Computed values

Task: estimate the r²SCAN+rVV10 result for RuInAs2 (P4/mbm).
Answer: magnetic moment 0.00 μB/formula unit